First-principles data

| crystal | symmetry | case | theory | result |
|---|---|---|---|---|
| Ca$_{4}$Au | Fdd2, orthorhombic | - | r2SCAN meta-GGA | Au 5d electron count per atom (filled states) 9.9; occupied Au 5d band center relative to the Fermi level -5.17 eV |
| Fe$_{2}$Rh$_{8}$Zn$_{2}$SnPb$_{3}$ | I4/mmm, tetragonal | -1.6% uniaxial strain along [001] | r2SCAN meta-GGA | atomic volume 15 Å3/atom |
| Y$_{3}$Mg$_{3}$PtAu$_{2}$ | P$\bar{6}$2m, hexagonal | - | r2SCAN meta-GGA | Y 4d electron count per atom (filled states) 2.2; occupied Y 4d band center relative to the Fermi level -2.15 eV; Pt 5d electron count per atom (filled states) 9.3; occupied Pt 5d band center relative to the Fermi level -3.47 eV; Au 5d electron count per atom (filled states) 9.6; occupied Au 5d band center relative to the Fermi level -5.21 eV |
| Cs2U(BO3)2 | R-3m | - | r2SCAN+U | ab-plane hole mass 6.1 m0 |